{"compound": "BBeNaO₃", "space_group": "P6₃/m", "method": "r2SCAN", "lowest optical vibration at Γ [cm⁻¹]": 106, "highest vibration at Γ, without the longitudinal shift [cm⁻¹]": 1269}
{"compound": "InAl2P2As", "space_group": "I-4m2", "system": "-1.5% biaxial strain in the (001) plane", "method": "PBEsol", "lowest optical phonon at the zone centre (negative if imaginary) [cm⁻¹]": 76.56, "mean lattice thermal conductivity at 300 K [W/(m K)]": 24.82, "lattice thermal conductivity across the c axis at 300 K [W/(m K)]": 28.56, "mean lattice thermal conductivity at 300 K with a single isotope of each element [W/(m K)]": 24.88}